## Be2PH [Pmc21]
an NMR calculation (GIPAW in r²SCAN-L) results
Ω_max(³¹P): 278 ppm